* Nb$_4$MoMn$_5$ in #123: r²SCAN intraband plasma frequency 3.97 eV, √⟨v_F²⟩ 3.96 ×10⁵ m/s, ρλ 13.8 ×10⁻¹⁶ Ω m², minimum plasma frequency 2.95 eV, largest principal plasma frequency 4.39 eV, best-axis ρλ 11.5 ×10⁻¹⁶ Ω m²
* La2Ag4ZnGa3 in P-4m2: r²SCAN intraband plasma frequency 4.23 eV, √⟨v_F²⟩ 4.70 ×10⁵ m/s, ρλ 14.3 ×10⁻¹⁶ Ω m², minimum plasma frequency 3.54 eV, largest principal plasma frequency 4.54 eV, best-axis ρλ 12.0 ×10⁻¹⁶ Ω m²
* Mn$_3$Co$_4$Ge in #139: r²SCAN intraband plasma frequency 2.82 eV, √⟨v_F²⟩ 2.28 ×10⁵ m/s, ρλ 16.9 ×10⁻¹⁶ Ω m², minimum plasma frequency 2.74 eV, largest principal plasma frequency 2.95 eV, best-axis ρλ 16.7 ×10⁻¹⁶ Ω m²
* BaRhAl6 in P4/mmm: r²SCAN intraband plasma frequency 4.73 eV, √⟨v_F²⟩ 6.95 ×10⁵ m/s, ρλ 16.0 ×10⁻¹⁶ Ω m², minimum plasma frequency 3.30 eV, largest principal plasma frequency 5.30 eV, best-axis ρλ 12.9 ×10⁻¹⁶ Ω m²
* V12AlSb3 in Pmmm: r²SCAN intraband plasma frequency 2.32 eV, √⟨v_F²⟩ 1.85 ×10⁵ m/s, ρλ 18.6 ×10⁻¹⁶ Ω m², minimum plasma frequency 2.15 eV, largest principal plasma frequency 2.49 eV, best-axis ρλ 16.9 ×10⁻¹⁶ Ω m²
* Mg$_8$RhSn$_2$ in #71: r²SCAN intraband plasma frequency 3.95 eV, √⟨v_F²⟩ 6.21 ×10⁵ m/s, ρλ 21.6 ×10⁻¹⁶ Ω m², minimum plasma frequency 3.60 eV, largest principal plasma frequency 4.52 eV, best-axis ρλ 17.4 ×10⁻¹⁶ Ω m²
* Ba$_3$PdAu in #38: r²SCAN intraband plasma frequency 1.68 eV, √⟨v_F²⟩ 2.46 ×10⁵ m/s, ρλ 50.5 ×10⁻¹⁶ Ω m², minimum plasma frequency 1.35 eV, largest principal plasma frequency 2.11 eV, best-axis ρλ 36.9 ×10⁻¹⁶ Ω m²
* Ca$_2$MgZn in #123: r²SCAN intraband plasma frequency 5.40 eV, √⟨v_F²⟩ 6.79 ×10⁵ m/s, ρλ 12.6 ×10⁻¹⁶ Ω m², minimum plasma frequency 5.26 eV, largest principal plasma frequency 5.66 eV, best-axis ρλ 11.5 ×10⁻¹⁶ Ω m²
* Y$_8$Pd$_2$Zn in #12: r²SCAN intraband plasma frequency 2.22 eV, √⟨v_F²⟩ 2.27 ×10⁵ m/s, ρλ 24.1 ×10⁻¹⁶ Ω m², minimum plasma frequency 1.89 eV, largest principal plasma frequency 2.47 eV, best-axis ρλ 20.0 ×10⁻¹⁶ Ω m²
* Sc$_5$Se$_4$ in #87: r²SCAN intraband plasma frequency 1.93 eV, √⟨v_F²⟩ 2.23 ×10⁵ m/s, ρλ 33.2 ×10⁻¹⁶ Ω m², minimum plasma frequency 1.66 eV, largest principal plasma frequency 2.39 eV, best-axis ρλ 20.1 ×10⁻¹⁶ Ω m²
* Ba5Si6 in Cmmm: r²SCAN intraband plasma frequency 2.30 eV, √⟨v_F²⟩ 3.54 ×10⁵ m/s, ρλ 39.0 ×10⁻¹⁶ Ω m², minimum plasma frequency 1.15 eV, largest principal plasma frequency 3.35 eV, best-axis ρλ 19.5 ×10⁻¹⁶ Ω m²
* Mg2HfIr3 in Cmmm: r²SCAN intraband plasma frequency 5.52 eV, √⟨v_F²⟩ 8.43 ×10⁵ m/s, ρλ 14.2 ×10⁻¹⁶ Ω m², minimum plasma frequency 5.45 eV, largest principal plasma frequency 5.61 eV, best-axis ρλ 13.8 ×10⁻¹⁶ Ω m²